- K2AgSbBr6 in Fm-3m: r2SCAN+rVV10 volume 33.7 Å3/atom